{"formula": "Fe₆SiGe₂", "sg": "P6̄2m, no. 189", "xc": "PBEsol+DMFT", "coefficient of the T-linear term in the electronic heat capacity [mJ/(mol K²)]": 226.62}
{"formula": "BaPd₂Si", "sg": "Pmmn, no. 59", "xc": "PBEsol+DMFT", "coefficient of the T-linear term in the electronic heat capacity [mJ/(mol K²)]": 3.608}
{"formula": "Pt5Ni", "sg": "Cmmm", "xc": "PBEsol+DMFT", "coefficient of the T-linear term in the electronic heat capacity [mJ/(mol K²)]": 30.264}
{"formula": "YFeAl₄", "sg": "Pmma, no. 51", "xc": "PBEsol+DMFT", "coefficient of the T-linear term in the electronic heat capacity [mJ/(mol K²)]": 8.280}
{"formula": "Co2AgAl", "sg": "P3m1", "case": "+1% uniaxial strain along [1-100]", "xc": "PBEsol+DMFT", "coefficient of the T-linear term in the electronic heat capacity [mJ/(mol K²)]": 61.20}
{"formula": "TlFeSe₂", "sg": "C2/m, no. 12", "xc": "PBEsol+DMFT", "remark": "not the ground state", "coefficient of the T-linear term in the electronic heat capacity [mJ/(mol K²)]": 11.480}
{"formula": "(112̄0)-oriented Pt₃Ni surface", "sg": "R3̄m, no. 166", "case": "5.4 Å film", "xc": "PBEsol+DMFT", "coefficient of the T-linear term in the electronic heat capacity [mJ/(mol K²)]": 24.304}
{"formula": "niobium monoxide (NbO)", "sg": "Pm3̄m, no. 221", "case": "-1.5% uniaxial strain along [111]", "xc": "PBEsol+DMFT", "coefficient of the T-linear term in the electronic heat capacity [mJ/(mol K²)]": 2.538, "expt.": "unstrained NbO (ordered defect NaCl, Pm-3m): Sommerfeld coefficient 2.48 mJ/(mol K²)"}
{"formula": "(010)-oriented CaNi₂P₄ surface", "sg": "Fddd, no. 70", "case": "4.6 Å film", "xc": "PBEsol+DMFT", "coefficient of the T-linear term in the electronic heat capacity [mJ/(mol K²)]": 6.468}
{"formula": "TiTaSi", "sg": "I4/mmm, no. 139", "xc": "PBEsol+DMFT", "coefficient of the T-linear term in the electronic heat capacity [mJ/(mol K²)]": 4.095}
{"formula": "HfVS₃Se", "sg": "Pm, no. 6", "xc": "PBEsol+DMFT", "coefficient of the T-linear term in the electronic heat capacity [mJ/(mol K²)]": 24.624}
{"formula": "CuNiSn", "sg": "P6̄2m, no. 189", "case": "on the lattice of PdNiSn", "xc": "PBEsol+DMFT", "coefficient of the T-linear term in the electronic heat capacity [mJ/(mol K²)]": 5.256}
{"formula": "TaNbGe", "sg": "Fmmm, no. 69", "xc": "PBEsol+DMFT", "coefficient of the T-linear term in the electronic heat capacity [mJ/(mol K²)]": 4.854}
{"formula": "Nb₂RuPt₃Si₄", "sg": "P4̄m2, no. 115", "case": "at 15 GPa", "xc": "PBEsol+DMFT", "coefficient of the T-linear term in the electronic heat capacity [mJ/(mol K²)]": 16.31}
{"formula": "Ti₂CN", "sg": "Pnnm, no. 58", "case": "on the lattice of Zr2CN", "xc": "PBEsol+DMFT", "coefficient of the T-linear term in the electronic heat capacity [mJ/(mol K²)]": 4.556}
{"formula": "Ni₂SnSb", "sg": "R3̄m, no. 166", "case": "on the lattice of Au2SnSb", "xc": "PBEsol+DMFT", "coefficient of the T-linear term in the electronic heat capacity [mJ/(mol K²)]": 8.784}
{"formula": "Mg₂CoSn", "sg": "P6₃/mmc, no. 194", "case": "-0.5% biaxial strain in the (0001) plane", "xc": "PBEsol+DMFT", "coefficient of the T-linear term in the electronic heat capacity [mJ/(mol K²)]": 6.860}
{"formula": "LuCu₂O₄", "sg": "I4₁/a, no. 88", "case": "+2% uniaxial strain along [001], other dimensions held", "xc": "PBEsol+DMFT", "coefficient of the T-linear term in the electronic heat capacity [mJ/(mol K²)]": 20.048}
{"formula": "(110)-oriented Ni₂AuCu surface", "sg": "P4mm, no. 99", "case": "7.7 Å film", "xc": "PBEsol+DMFT", "coefficient of the T-linear term in the electronic heat capacity [mJ/(mol K²)]": 53.84}
{"formula": "Ca₂CoRh₃", "sg": "R3̄m, no. 166", "xc": "PBEsol+DMFT", "coefficient of the T-linear term in the electronic heat capacity [mJ/(mol K²)]": 55.968}
{"formula": "GdNi4As2", "sg": "P42/mnm", "case": "(100) surface, 3.6 Å film", "xc": "PBEsol+DMFT", "coefficient of the T-linear term in the electronic heat capacity [mJ/(mol K²)]": 34.006}
{"formula": "Pd₅Cu", "sg": "P6̄m2, no. 187", "xc": "PBEsol+DMFT", "coefficient of the T-linear term in the electronic heat capacity [mJ/(mol K²)]": 33.252}
{"formula": "TiRhAuSn", "sg": "F4̄3m, no. 216", "xc": "PBEsol+DMFT", "coefficient of the T-linear term in the electronic heat capacity [mJ/(mol K²)]": 8.016}
{"formula": "Nb₄V₂CN₅", "sg": "P3m1, no. 156", "xc": "PBEsol+DMFT", "coefficient of the T-linear term in the electronic heat capacity [mJ/(mol K²)]": 10.63}